| Formula | Theory | Remark | Total dielectric constant (electronic + ionic) |
|---|---|---|---|
| non-crystalline Y<sub>0.62</sub>Zr<sub>0.23</sub>La<sub>0.15</sub>O<sub>1.615</sub> | DFT (r2SCAN) | a learned potential made the glass | 19.688 |
| amorphous Zr91Al9 oxynitride with 23% N | DFT (r2SCAN) | a learned potential made the glass | 25.116 |